crystal & symmetry & functional & remark & result \\
\hline
tetragonal RuNiPtAl2 & I4mm & MACE-MPA-0 (machine-learned potential) & - & volume of the unit cell 137.0 Å³; number of atoms in the cell 10 \\
Rb2LiMnH6 & P-3m1 & r2SCAN & - & unit-cell volume (Z = 1) 146.9 Å³ \\
orthorhombic TiW3 & Immm & r2SCAN+rVV10 & - & unit cell volume 125.7 Å³; number of atoms in the cell 8 \\
tetragonal Fe13Mn3 & P4/mmm & r2SCAN & doubtful: the cell isn't fully relaxed & volume of the unit cell (Z = 1) 187.3 Å³; volume per atom 11.70 Å³ \\
monoclinic Na3Ti2Si2O8(PO4) & Cc & r2SCAN+rVV10 & - & unit cell volume (80 atoms) 958.4 Å³ \\
monoclinic CaAuZn2 & P2_1/m & MACE-MPA-0 (machine-learned potential) & - & unit-cell volume (Z = 2) 160.2 Å³ \\
tetragonal Ta3ZrW2 & P4/mmm & r2SCAN-L & - & conventional cell volume (Z = 1) 109.1 Å³ \\
tetragonal TaNbC2 & P4/mmm & PET-OMat-S (machine-learned potential) & - & conventional cell volume 45.31 Å³; number of atoms in the cell 4 \\
Ba2SnO2S2 & P21/m & r2SCAN & - & conventional cell volume 331.6 Å³; number of atoms in the cell 14 \\
hexagonal Mn3Fe3Sn2 & P-6m2 & PBEsol & - & volume of the unit cell (8 atoms) 105.5 Å³ \\
tetragonal Ag2LiAsTe4 & I-4 & HSE06 & - & cell volume 497.6 Å³; number of atoms in the cell 16 \\
Ga5AlAs6 & C222 & PBEsol & - & unit-cell volume (24 atoms) 544.6 Å³ \\
tetragonal Rb3NiO2 & P4_2/mnm & PBEsol & - & unit cell volume 281.3 Å³; number of formula units Z 2 \\
rhombohedral CuSiAsO & R3m & HSE06 & - & conventional cell volume (hexagonal axes, 12 atoms) 196.4 Å³ \\
rhombohedral KGeH3 & R3m & r2SCAN & - & unit cell volume (hexagonal axes, 15 atoms) 280.8 Å³ \\
tetragonal Cs2SrI2Cl2 & I4/mmm & r2SCAN+rVV10 & - & unit-cell volume 604.2 Å³; number of formula units Z 2; volume per atom 43.16 Å³ \\
Ca2MgCu3Sn4 & P-4m2 & r2SCAN & - & cell volume 220.4 Å³; number of formula units Z 1 \\
monoclinic Y2Ir2Ga & C2/c & r2SCAN & - & unit cell volume 405.4 Å³; number of formula units Z 4 \\
monoclinic Al2(CN2)3 & C2/m & r2SCAN+D4 & - & volume of the unit cell 230.3 Å³; number of atoms in the cell 22 \\
tetragonal BeAs & I-4m2 & r2SCAN & - & unit cell volume (Z = 16) 522.6 Å³; volume per atom 16.33 Å³ \\
monoclinic Rh2I5Br & Cm & LDA & - & unit-cell volume 472.5 Å³; number of atoms in the cell 16; volume per atom 29.53 Å³ \\
orthorhombic RbTaWO6 & Ima2 & r2SCAN & - & unit cell volume 562.7 Å³; number of formula units Z 4 \\
tetragonal CuZn2AlSe4 & I-4 & r2SCAN+rVV10 & - & unit cell volume (16 atoms) 350.2 Å³ \\
orthorhombic NiAl3O5 & Pmmm & r2SCAN+U & - & cell volume 98.37 Å³; number of atoms in the cell 9; volume per atom 10.93 Å³ \\